Computed values

We ran r²SCAN on tetragonal Sn2CuPdY (I-4m2) and found that its L* value is 73, its CIELAB a* is 2, its colour coordinate b* is 3 and its CIELAB chroma is 3.

When amorphous Ta0.54Zr0.46O2.27 is calculated with r2SCAN+rVV10 (remark: a learned potential made the glass), the density ρ is 6.99 g/cc.

We ran r²SCAN on cubic Sr2P7Br (P2_13) and found that its principal EFG component Vzz at the Br site is -4.93 ×10²¹ V/m², its EFG asymmetry parameter η at the Br site is 0.00, its Br quadrupolar coupling constant CQ (absolute value) is 36.8 MHz and its highest NQR transition frequency for Br is 18.4 MHz.

When rhombohedral Rb2MgC2O6 (R-3m) is calculated with r²SCAN, the V/N is 13 Å^3/atom.

We ran r²SCAN on hexagonal CuPtIrMg3Y3 (P-6) and found that its second-order elastic constant C11 is 113 GPa, its second-order elastic constant C12 is 62.1 GPa, its second-order elastic constant C13 is 71.7 GPa, its second-order elastic constant C33 is 110 GPa and its second-order elastic constant C44 is 34.7 GPa.

We ran HSE06+SOC on valence-band holes in tetragonal copper thiophosphate (Cu3PS4) (I-42m) and found that its largest ratio of power factor to scattering time at 300 K is 40 ×10¹⁰ W/(m K² s), its largest ratio of power factor to scattering time at 600 K is 88 ×10¹⁰ W/(m K² s) and its largest ratio of power factor to scattering time at 900 K is 110 ×10¹⁰ W/(m K² s).

We ran r2SCAN+U on triclinic MgMn2P2O8F2 (P-1) and found that its second-order elastic constant C24 is 8.9 GPa, its second-order elastic constant C25 is -11.9 GPa, its second-order elastic constant C26 is -18.4 GPa, its second-order elastic constant C34 is -8.7 GPa, its second-order elastic constant C35 is -5.3 GPa and its second-order elastic constant C36 is -1.4 GPa.

We ran HSE06 on Sr4As2ClBr (P-1) and found that its electron effective mass is 0.39 m0.

We ran r²SCAN on sodium electro-sodalite (Al3Na4Si3O12) (at a temperature of 300 K) and found that its median free path of the heat carriers is 62 nm, its median group velocity vg of the heat carriers is 3.2 km s⁻¹ and its median τ of heat-carrying phonons is 14 ps.

When monoclinic PaMn3O8 (C2/m) is calculated with r2SCAN+U, the magnetisation μ0M is 0.82 T and the spin polarization at EF is 100 %.

We ran r²SCAN on La2OSe2 (Ibam) and found that its band gap pressure coefficient is -29.8 meV/GPa, its calculated volumetric deformation potential of the energy gap is 2.13 eV, its calculated V(∂Eg^dir/∂V) is 2.09 eV and its bulk modulus is 71.5 GPa.

We ran r²SCAN on CaSc2TiO6 (R3) and found that its Raman shift of the strongest line is 255 cm-1, its percentage of the total Raman spectral area in the strongest line is 16, its scattering efficiency per unit path length and solid angle of the strongest Raman peak is 140 ×10⁻⁹ per cm per sr, its total Raman scattering efficiency is 870 ×10⁻⁹ per cm per sr and its average electronic dielectric constant is 4.49.

We ran r2SCAN+rVV10 with HSE06 band edges on MoTeS on HfS2 and found that its band offset CBM(MoTeS) − CBM(HfS2) is 0.112 eV.

When the CsCl-type TiRe (110)/rhombohedral MnTiO3 (10-14) interface is calculated with r2SCAN+rVV10 (remark: this method failed a lab check: work of separation), the interfacial work of separation is 2.34 J m-2.

When tetragonal InAu2Ba5 (I4/mcm) is calculated with r²SCAN, the Ba 5d projected DOS at the Fermi level (states/eV per Ba atom) is 0.91, the Au 5d projected DOS at the Fermi level (states/eV per Au atom) is 0.039, the In 5s projected DOS at the Fermi level (states/eV per In atom) is 0.025 and the In 5p projected DOS at the Fermi level (states/eV per In atom) is 1.23.

When monoclinic CeNaP2Se6 (P2_1/c) is calculated with BLYP, the formation energy from the elements is -0.8 eV/atom.

We ran r²SCAN on CaZn (P4/mmm) (on the lattice of EuZn) and found that its electronic density of states near the Fermi level (within about 0.4 eV) is 0.654 states/eV per atom and its highest Gamma-point phonon wavenumber of the calculated cell is 166.8 cm-1.

We ran PET-OMat-S (machine-learned potential) on half-Heusler BiNiEr and found that its arithmetic mean of the Voigt and Reuss shear moduli is 54.06 GPa, its Young's modulus E in the Hill approximation is 133.5 GPa, its C11 is 170.0 GPa, its C12 is 40.67 GPa, its C44 is 47.94 GPa and its polycrystalline Poisson's ratio ν (Hill average) is 0.234.

When Ba2Cu2BiS5 (C2/m) is calculated with r²SCAN, the electronic density of states near the Fermi level (within about 0.2 eV) is 0.500 states/eV per atom.

We ran r²SCAN on orthorhombic Al6Ag6Y (Immm) and found that its L* value is 81, its CIELAB a* is 3, its colour coordinate b* is -1 and its CIELAB chroma is 3.

When a substitutional Ge impurity at the P site (Ge_P) in rhombohedral boron subphosphide (B6P) (R-3m) is calculated with r2SCAN with HSE06 band edges, the unpaired electron count at charge 0 is 1 and the unpaired electron count at charge -1 is 0.00.

We ran MACE-MPA-0 (machine-learned potential) on monoclinic Ni5Pt2Fe2 (C2/m) and found that its V/N is 12 Å^3/atom.

We ran r²SCAN on YbAlB4 (Pbam) and found that its imaginary part of the interband dielectric function at 3 eV is 8.6 and its imaginary part of the interband dielectric function at 5 eV is 8.8.

When tetragonal CaSrSb (I4/mmm) is calculated with r2SCAN+SOC (remark: The undoped crystal's own electrons and holes change the coefficient by 10 μV/K or more up to 10¹⁸ per cm³ at 300 K, up to 10²⁰ at 600 K and up to 10²¹ at 900 K, and the second set's often at heavier doping and lower temperature too. Those values, of which some even have their sign reversed, hang on the gap, and on giving electrons and holes the same relaxation time. r2SCAN usually makes a gap too narrow), the a-axis Seebeck coefficient αa (undoped, T = 300 K) is -373 μV/K, the a-axis Seebeck coefficient αa (undoped, T = 600 K) is -233 μV/K, the a-axis Seebeck coefficient αa (undoped, T = 900 K) is -195 μV/K, the intrinsic c-axis thermopower at 300 K is -288 μV/K, the intrinsic c-axis thermopower at 600 K is -234 μV/K and the intrinsic c-axis thermopower at 900 K is -216 μV/K.